Computed values

## orthorhombic CsZnI₃ (space group Cmc2₁)
r2SCAN+rVV10 results
Cs 5p PDOS per atom integrated over occupied states: 6.0
Cs 5p-band center vs. VBM (occupied states): -7.42 eV
Zn 3d PDOS per atom integrated over occupied states: 10
Zn 3d-band center vs. VBM (occupied states): -6.04 eV
I 5p PDOS per atom integrated over occupied states: 5.6
I 5p-band center vs. VBM (occupied states): -1.24 eV

## monoclinic In₂Te₃ (space group C2/m)
r2SCAN+rVV10 results
electron effective mass me* along the b direction: 0.19 m₀
electron m* at 2° relative to the c axis: 0.36 m₀
conduction-band effective mass 2° off the bc-plane normal: 1.3 m₀
experiment: In2Te3 (α, F-43m): electron mass = 0.7 m_e (density-of-states)

## amorphous As2Se3
r2SCAN+rVV10 results
remark: a learned potential made the glass; its conductivities tend to be high
k_min(300 K) in the Cahill-Pohl model: 0.26 W/(m·K)
high-temperature limit of the Cahill-Pohl minimum thermal conductivity: 0.26 W/(m·K)
longitudinal elastic wave speed: 2.18 km/s
transverse elastic wave velocity: 1.14 km/s

## monoclinic Sn₂S₃ (space group P2₁/m)
DFT-HSE06 results
ε_inf: 9.23
refractive index: 3.04
refractive index anisotropy (Δn): 0.381
reflectivity below the band gap: 0.255
electronic part of the polarisability (αel): 21.2 Å³ per formula unit

## tetragonal NiSi₃P₄ (space group I-42m)
DFT-HSE06 results
calculated Eg^dir: 1.00 eV

## rhombohedral Ni₃In₂Se₂ (space group R-3m)
DFT-HSE06 results
D(E) averaged from about 0.2 eV below to about 0.2 eV above EF: 0.246 states/eV per atom

## Ba3SrMo4O16 (space group P1)
DFT-r2SCAN results
remark: signs depend on the cell's orientation
NLO coefficient d14: 0.06 pm/V
NLO coefficient d31: 0.06 pm/V
NLO coefficient d12: -0.05 pm/V
NLO coefficient d11: -0.02 pm/V

## hexagonal ordered MnSb₀.₅As₀.₅ (space group P-6m2)
DFT-r2SCAN results
net magnetic moment μ: 1.9 μB per atom